DFT results

orthorhombic Ru2BaO6 (Pbam); r2SCAN; zz component of the Ba electric-field-gradient tensor in its principal axis system 10.9 ×10²¹ V/m²; asymmetry parameter of the electric field gradient at Ba 0.17; unsigned quadrupole coupling constant (QCC) of Ba 62.2 MHz; highest Ba NQR frequency 31.2 MHz; zz component of the Ru electric-field-gradient tensor in its principal axis system 2.51 ×10²¹ V/m²; asymmetry parameter of the electric field gradient at Ru 0.74
rhombohedral NpC (neptunium monocarbide) (R-3m); r2SCAN; zz component of the C electric-field-gradient tensor in its principal axis system -0.49 ×10²¹ V/m²; asymmetry parameter of the electric field gradient at C 0.00
tetragonal AlFeTi2 (P4/mmm); r2SCAN; zz component of the Ti electric-field-gradient tensor in its principal axis system 0.15 ×10²¹ V/m²; asymmetry parameter of the electric field gradient at Ti 0.00; unsigned quadrupole coupling constant (QCC) of Ti 0.910 MHz; highest Ti NQR frequency 0.195 MHz; zz component of the Fe electric-field-gradient tensor in its principal axis system 0.43 ×10²¹ V/m²; asymmetry parameter of the electric field gradient at Fe 0.00
Nd(S2O7)(HSO4) (P21/c); r2SCAN; zz component of the H electric-field-gradient tensor in its principal axis system 2.93 ×10²¹ V/m²; asymmetry parameter of the electric field gradient at H 0.15; unsigned quadrupole coupling constant (QCC) of H 0.203 MHz; highest H NQR frequency 0.160 MHz
monoclinic U2AgTl2S6 (C2/m); r²SCAN+rVV10; zz component of the Tl electric-field-gradient tensor in its principal axis system -7.20 ×10²¹ V/m²; asymmetry parameter of the electric field gradient at Tl 0.08; zz component of the Ag electric-field-gradient tensor in its principal axis system -5.31 ×10²¹ V/m²; asymmetry parameter of the electric field gradient at Ag 0.51
tetragonal Ag2SrBaS2F2 (P4mm); r2SCAN; zz component of the Sr electric-field-gradient tensor in its principal axis system 3.25 ×10²¹ V/m²; asymmetry parameter of the electric field gradient at Sr 0.00; unsigned quadrupole coupling constant (QCC) of Sr 23.9 MHz; highest Sr NQR frequency 3.99 MHz; zz component of the F electric-field-gradient tensor in its principal axis system -1.22 ×10²¹ V/m²; asymmetry parameter of the electric field gradient at F 0.09
Sc2MgAu (P4/mmm); r2SCAN; zz component of the Sc electric-field-gradient tensor in its principal axis system -2.10 ×10²¹ V/m²; asymmetry parameter of the electric field gradient at Sc 0.86; unsigned quadrupole coupling constant (QCC) of Sc 11.2 MHz; highest Sc NQR frequency 2.20 MHz; zz component of the Mg electric-field-gradient tensor in its principal axis system -1.20 ×10²¹ V/m²; asymmetry parameter of the electric field gradient at Mg 0.00
tetragonal Rh4MnTi5 (P4/mmm); r2SCAN; zz component of the Mn electric-field-gradient tensor in its principal axis system 3.42 ×10²¹ V/m²; asymmetry parameter of the electric field gradient at Mn 0.00; unsigned quadrupole coupling constant (QCC) of Mn 27.3 MHz; highest Mn NQR frequency 8.19 MHz
hexagonal Sn3Rh2RuMg3 (P-62m); r2SCAN; zz component of the Mg electric-field-gradient tensor in its principal axis system -0.68 ×10²¹ V/m²; asymmetry parameter of the electric field gradient at Mg 0.63; unsigned quadrupole coupling constant (QCC) of Mg 3.28 MHz; highest Mg NQR frequency 0.922 MHz; zz component of the Ru electric-field-gradient tensor in its principal axis system 9.33 ×10²¹ V/m²; asymmetry parameter of the electric field gradient at Ru 0.00
Cd5TeS4 (R3m); r²SCAN+rVV10; zz component of the Te electric-field-gradient tensor in its principal axis system 17.7 ×10²¹ V/m²; asymmetry parameter of the electric field gradient at Te 0.00
BaRh2SnSb (P4/nmm); r2SCAN; zz component of the Sb electric-field-gradient tensor in its principal axis system -2.52 ×10²¹ V/m²; asymmetry parameter of the electric field gradient at Sb 0.00; unsigned quadrupole coupling constant (QCC) of Sb 33.1 MHz; highest Sb NQR frequency 9.92 MHz
hexagonal IrTi6Ge2 (P-62m); r2SCAN; zz component of the Ge electric-field-gradient tensor in its principal axis system 9.90 ×10²¹ V/m²; asymmetry parameter of the electric field gradient at Ge 0.03; unsigned quadrupole coupling constant (QCC) of Ge 46.9 MHz; highest Ge NQR frequency 7.82 MHz
monoclinic Sn2ZnF6 (C2/m); r²SCAN+rVV10; zz component of the Zn electric-field-gradient tensor in its principal axis system 4.80 ×10²¹ V/m²; asymmetry parameter of the electric field gradient at Zn 0.22; unsigned quadrupole coupling constant (QCC) of Zn 14.1 MHz; highest Zn NQR frequency 4.20 MHz; zz component of the Sn electric-field-gradient tensor in its principal axis system -15.3 ×10²¹ V/m²; asymmetry parameter of the electric field gradient at Sn 0.36
rhombohedral Au17Ca2 (R-3m); r2SCAN; zz component of the Ca electric-field-gradient tensor in its principal axis system 1.00 ×10²¹ V/m²; asymmetry parameter of the electric field gradient at Ca 0.00; unsigned quadrupole coupling constant (QCC) of Ca 0.990 MHz; highest Ca NQR frequency 0.212 MHz
TaPdPt3 (C2/c); r2SCAN; zz component of the Ta electric-field-gradient tensor in its principal axis system 11.5 ×10²¹ V/m²; unsigned quadrupole coupling constant (QCC) of Ta 881 MHz; highest Ta NQR frequency 187 MHz; zz component of the Pd electric-field-gradient tensor in its principal axis system -7.50 ×10²¹ V/m²; asymmetry parameter of the electric field gradient at Pd 0.89
trigonal CeAg2Rb3Cl9 (P-3m1); r²SCAN+rVV10; zz component of the Ag electric-field-gradient tensor in its principal axis system 0.93 ×10²¹ V/m²; asymmetry parameter of the electric field gradient at Ag 0.00